First-principles data

chalcopyrite cadmium silicon arsenide by DFT-r2SCAN → cell volume (16 atoms) 383.5 Å³, volume per atom 23.97 Å³
tetragonal Ag₂ZnSnS₄ (silver zinc tin sulfide) (space group #121) by DFT-r2SCAN → cell volume (Z = 2) 366.6 Å³
rhombohedral Pd₆Se (space group #166) by DFT-PBEsol → cell volume (hexagonal axes, 21 atoms) 313.0 Å³, volume per atom 14.90 Å³
VCo2Zn (space group Fm-3m) by DFT-PBEsol → cell volume (Z = 4) 179.7 Å³, volume per atom 11.23 Å³
V3B4 (space group Immm) by DFT-r2SCAN → cell volume (Z = 2) 118.2 Å³, volume per atom 8.440 Å³
KLiCdO2 (space group C2/m) by DFT-r2SCAN → cell volume (Z = 4) 292.4 Å³, volume per atom 14.62 Å³
orthorhombic SrCaCdBi₂ (space group #36) by r²SCAN+rVV10 → cell volume 668.8 Å³, number of formula units Z 4
orthorhombic Pd₁₄AgTe (space group #38) by DFT-r2SCAN → cell volume (Z = 2) 495.7 Å³
trigonal CaPb₂Te₃ (space group #164) by DFT-r2SCAN → cell volume (6 atoms) 206.0 Å³
Cu2ZnSiS4 (space group Pmn21) by r²SCANh → cell volume (Z = 2) 287.5 Å³, volume per atom 17.97 Å³
Sr2TiMnO6 (space group P4/mmm) by PET-OMat-S (machine-learned potential) (remark: not the ground state) → cell volume (10 atoms) 119.5 Å³, volume per atom 11.95 Å³
orthorhombic Bi₂GeO₅ (space group #36) by DFT-r2SCAN → cell volume 468.8 Å³, number of atoms in the cell 32
tetragonal CaSi₄O₄ (space group #141) by MACE-MPA-0 (machine-learned potential) → cell volume 738.8 Å³, number of atoms in the cell 36, volume per atom 20.52 Å³
tetragonal BaCa₂Zn (space group #123) by MACE-MPA-0 (machine-learned potential) → cell volume 149.9 Å³, number of atoms in the cell 4
tetragonal SrLi₂SiTe₄ (space group #113) by DFT-r2SCAN → cell volume (Z = 2) 515.4 Å³
InGaAs2 (space group P3m1) by DFT (LDA) → cell volume 99.58 Å³, number of atoms in the cell 4
tetragonal MgCdTe₂ (space group #115) by PET-OMAD-S (machine-learned potential) → cell volume 135.1 Å³, number of atoms in the cell 4, volume per atom 33.77 Å³
tetragonal SmHgIn₆ (space group #123) by DFT-r2SCAN → cell volume (Z = 2) 408.5 Å³
BaFeCu9As4 (space group C2/m) by DFT-PBE → cell volume (60 atoms) 951.0 Å³, volume per atom 15.85 Å³
tetragonal Y₂MgIr₂ (space group #127) by DFT-r2SCAN → cell volume 211.8 Å³, number of formula units Z 2
monoclinic Li₄OsO₆ (space group #12) by r²SCAN+rVV10 → cell volume (Z = 2) 202.4 Å³, volume per atom 9.200 Å³
orthorhombic HfVO₄ (space group #65) by DFT-PBE → cell volume (12 atoms) 136.6 Å³
orthorhombic Ti₂WAl₉ (space group #69) by DFT-HSE06 → cell volume (Z = 4) 733.2 Å³
NiCr2O4 (space group Fd-3m) by optB88-vdW → cell volume 574.0 Å³, number of formula units Z 8
cubic CdO (cadmium(II) oxide) (space group #225) by LDA+U → cell volume 100.9 Å³, number of formula units Z 4, volume per atom 12.62 Å³
monoclinic K₄MnO₃I₂ (space group #12) by DFT-r2SCAN → cell volume (40 atoms) 1242 Å³, volume per atom 31.05 Å³
monoclinic AgCu₂PO₄ (space group #13) by r²SCAN+rVV10 → cell volume (16 atoms) 203.2 Å³
tetragonal BaIr₂P₂ (space group #139) by DFT-r2SCAN → cell volume 199.6 Å³, number of formula units Z 2
monoclinic Ga₆AsSb₅ (space group #8) by DFT-r2SCAN → cell volume 667.0 Å³, number of atoms in the cell 24
monoclinic RuRhInSb₄ (space group #14) by r²SCAN+rVV10 → cell volume 653.2 Å³, number of atoms in the cell 28, volume per atom 23.33 Å³
monoclinic TaW₂Mo₈ (space group #12) by DFT-PBEsol → cell volume 342.6 Å³, number of atoms in the cell 22
monoclinic CaGa₄O₇ (space group #15) by DFT-r2SCAN → cell volume 655.6 Å³, number of atoms in the cell 48, volume per atom 13.66 Å³